Computed values

Task: estimate the r2SCAN result for FeCo₆Al₅ [Cmmm].
Answer: magnetic moment 0.00 μ_B/atom

Task: estimate the r2SCAN result for Sc₂Fe₃Co [R3̄m].
Answer: magnetic moment 1.13 μ_B/atom

Q: What does r2SCAN give for Mg₂FeRuP₂ [Ibam]?
A: The magnetic moment is 0.00 μ_B/atom.

Task: estimate the HSE06 result for MnFe₅Ga₄ [P4/mmm] (+1.12% shear deformation between [100] and [001]) (remark: doubtful: it relaxed to a cell whose proportions differ from the given one's by over 8%).
Answer: magnetic moment 1.81 μ_B/atom

Q: What does r2SCAN+U+rVV10 give for TlYCrBr₆ [C2]?
A: The magnetic moment is 0.44 μ_B/atom.

Q: What does rev-vdW-DF2+SOC give for manganese disulfide [P3̄m1] (under biaxial strain of +3.6% in the (0001) plane)?
A: The magnetic moment is 0.96 μ_B/atom.

Task: estimate the r2SCAN result for Nb₃Ru₄Zn [P4/mmm].
Answer: magnetic moment 0.00 μ_B/atom

Q: What does r2SCAN give for Ag₄Zn₆F₁₉ [C2]?
A: The magnetic moment is 0.10 μ_B/atom.